Computed values

Formula & Theory & Surface energy [J/m²] & Clearing potential [eV] & Distance to a phase boundary [eV] & Segregation energy [eV] \\
\hline
Ge incorporated in Si(001) at ε = −3% under Cl exposure with Δμ(Cl) = −0.35 eV & VASP (PBE) & 0.730 & -0.809 & 0.46 & -0.0422 \\